First-principles data

Within r2SCAN, Nb2VB6 in P6/mmm is found to have a volume of the conventional unit cell of 78.66 Å³ and a number of atoms in the cell of 9.
Within r2SCAN, SnGeSTe in Cm is found to have a volume of the unit cell (8 atoms) of 216.5 Å³.
ZnNiCoGe in F-43m was studied in r2SCAN, where its volume of the conventional unit cell (16 atoms) equals 189.3 Å³.
Within SevenNet-l3i5 (machine-learned potential), PbGe2SiO8 in Pmmm is found to have a unit-cell volume (Z = 1) of 126.6 Å³ and a volume per atom of 10.55 Å³.
Within PBE+D3(BJ), MgSnO2 in P4mm is found to have a unit-cell volume (4 atoms) of 68.19 Å³.
TiMg2GeO6 in R3 was studied in PBE, where its unit-cell volume (hexagonal axes, Z = 3) equals 309.4 Å³.
VRhOF4 in P2_1/c was studied in r2SCAN+U, where its unit cell volume (56 atoms) equals 665.3 Å³ and its volume per atom equals 11.88 Å³.
Cu3TeS3Cl in R3m was studied in PBE, where its volume of the unit cell (hexagonal axes) equals 494.9 Å³ and its number of atoms in the cell equals 24.
MnCuBaF6 in P-31c was studied in PBE+U, where its unit cell volume (18 atoms) equals 297.4 Å³.
Within r2SCAN, Hf3O5 in Cc is found to have a cell volume V of 1971 Å³ and a number of atoms in the cell of 160.
Pd5BaGe3 in Cmcm was studied in r2SCAN, where its unit cell volume (36 atoms) equals 677.2 Å³.
MgK2Te2 in Ibam was studied in r2SCAN+SOC, where its unit cell volume (Z = 4) equals 757.3 Å³.
Within r2SCAN, Ir3RuLa2 in P6_3/mmc is found to have a unit cell volume of 227.8 Å³ and a number of formula units Z of 2.
Within PBEsol, In3As2Sb in P3m1 is found to have a conventional cell volume (12 atoms) of 364.0 Å³.
BAlAs2 in Pmn2_1 was studied in SevenNet-l3i5+D3(BJ) (machine-learned potential), where its volume of the unit cell equals 140.1 Å³, its number of formula units Z equals 2 and its volume per atom equals 17.51 Å³.
Al8Pt4IrAg in P2/m was studied in optPBE-vdW, where its volume of the conventional unit cell (14 atoms) equals 224.0 Å³.
Within r2SCAN, WSnO4 in I4_1/amd is found to have a unit cell volume of 397.9 Å³ and a number of formula units Z of 4.
WMoO6 in P21 was studied in r2SCAN+U+rVV10, where its volume of the conventional unit cell equals 407.4 Å³, its number of atoms in the cell equals 32 and its volume per atom equals 12.73 Å³.
ScYSe2 in R-3m was studied in r2SCAN+rVV10, where its cell volume V (hexagonal axes, 12 atoms) equals 262.3 Å³ and its volume per atom equals 21.86 Å³.
Zn4CuIr2 in Cmmm was studied in r2SCAN, where its unit cell volume equals 202.8 Å³ and its number of formula units Z equals 2.
Within r2SCAN, Sr4GeSeBr2 in P2/m is found to have a unit cell volume of 270.0 Å³ and a number of atoms in the cell of 8.
Ba3Sc2O7 in I4/mmm was studied in LDA, where its unit cell volume equals 357.5 Å³ and its number of atoms in the cell equals 24.
Within PET-OMat-S (machine-learned potential), SnSi9 in R3m is found to have a unit-cell volume (hexagonal axes) of 652.0 Å³ and a number of formula units Z of 3.
Within r2SCAN+U, Li5Ni2Fe5O12 in P2/m is found to have a unit cell volume of 218.9 Å³ and a number of formula units Z of 1.